Computed values

CaIr4Y (space group F-43m, no. 216) was studied in DFT-r2SCAN, where its C_abs/V of a small sphere in water (400–700 nm) equals 12 μm²/μm³ and its C_abs/V of a small sphere in water (700–1350 nm) equals 2.5 μm²/μm³.
IrPdSn2 (space group Pmc21, no. 26) was studied in DFT-r2SCAN, where its C_abs/V of a small sphere in water (400–700 nm) equals 15 μm²/μm³ and its C_abs/V of a small sphere in water (700–1350 nm) equals 4.8 μm²/μm³.